Computed values

Formula  Space group  System  Functional  Result
monoclinic BaSbP  #11  Sb-121 Moessbauer spectrometry  r2SCAN+rVV10  isomer shift against InSb (Sb) -1.29 mm/s; quadrupole coupling (Sb) 16.84 mm/s; field gradient Vzz (Sb) -38.4 ×10²¹ V/m²; field gradient's asymmetry (Sb) 0.05
trigonal RbK2AmV2O8  #164  -  r2SCAN  mean Bader basin volume (Rb) 27.0 Å³; mean Bader basin volume (K) 19.5 Å³; mean Bader basin volume (Am) 17.6 Å³; mean Bader basin volume (V) 7.6 Å³; mean Bader basin volume (O) 17.9 Å³